Simulation summary

| Compound | Symmetry | Functional | Result |
|---|---|---|---|
| NiCuTe | F-43m | DFT (LDA) | unit cell volume 191.5 Å³; number of formula units Z 4 |
| orthorhombic SnPd5Mg6 | Immm | r²SCAN+D3(BJ)-ATM | unit cell volume 395.7 Å³; number of atoms in the cell 24 |
| MgZn3SSe3 | Pmm2 | DFT-PBEsol | unit cell volume 179.1 Å³; number of formula units Z 1 |
| ScNb3N4 | Pm-3m | DFT-r2SCAN | unit cell volume (Z = 1) 86.16 Å³; volume per atom 10.77 Å³ |
| triclinic C10H14N4NiO10 | P-1 | rVV10 | unit cell volume 366.2 Å³; number of formula units Z 1; volume per atom 9.389 Å³ |
| tetragonal HgMn4Dy7Ge12 | P4/m | DFT-PBE | unit cell volume 470.4 Å³; number of formula units Z 1 |
| monoclinic TiHf3Se8 | C2/m | optB88-vdW | unit cell volume (24 atoms) 592.8 Å³ |
| orthorhombic Bi2S3 | - | PET-MAD (a learned potential that was trained on r²SCAN), at its own relaxed structure and not DFT's | unit cell volume 521.8 Å³; number of formula units Z 4; volume per atom 26.09 Å³ |
| trigonal Cd5CuCa3 | P-3m1 | DFT-PBEsol | unit cell volume 412.7 Å³; number of formula units Z 2 |
| trigonal WHfS2Te2 | P3m1 | rVV10 | unit cell volume 145.8 Å³; number of formula units Z 1 |
| beta1-AlCu3 | Fm-3m | DFT-r2SCAN | unit cell volume (Z = 4) 193.2 Å³ |
| GdY2Ni9 | R-3m | DFT-r2SCAN | unit cell volume (hexagonal axes) 509.8 Å³; number of formula units Z 3; volume per atom 14.16 Å³ |
| rhombohedral TiCd2GeO6 | R3 | MACE-MPA-0 (machine-learned potential) | unit cell volume (hexagonal axes, 30 atoms) 361.7 Å³ |
| rhombohedral Cu4LiAs2 | R-3m | DFT-r2SCAN | unit cell volume (hexagonal axes) 310.0 Å³; number of formula units Z 3 |
| monoclinic Hg6Cd4TeS3Se6 | Pm | Stillinger-Weber (force field) | unit cell volume (20 atoms) 551.3 Å³; volume per atom 27.56 Å³ |
| 2H-SnS2 | P-3m1 | MACE-MPA-0+D3(BJ) (machine-learned potential) | unit cell volume 66.59 Å³; number of formula units Z 1 |
| orthorhombic Al2ScN3 | Immm | DFT-r2SCAN | unit cell volume (Z = 2) 112.6 Å³ |
| triclinic CdCs2GeS3O | P1 | DFT-r2SCAN | unit cell volume (8 atoms) 227.3 Å³ |
| hexagonal MgHCl | P6_3/mmc | DFT-PBEsol | unit cell volume (6 atoms) 117.7 Å³; volume per atom 19.62 Å³ |
| orthorhombic CoCr5V6 | Immm | r²SCAN+rVV10 | unit cell volume 295.4 Å³; number of atoms in the cell 24; volume per atom 12.31 Å³ |
| orthorhombic CdCaSe2 | Pmn2_1 | DFT-r2SCAN | unit cell volume 2205 Å³; number of formula units Z 20; volume per atom 27.56 Å³ |
| cubic InRh4Se8 | F-43m | DFT-PBEsol | unit cell volume (52 atoms) 1170 Å³ |
| monoclinic TlTeOF5 | Cm | r²SCAN+rVV10 | unit cell volume 257.4 Å³; number of atoms in the cell 16 |
| MgCd4Ge2Te4Se3 | P3m1 | DFT-r2SCAN | unit cell volume (14 atoms) 418.3 Å³ |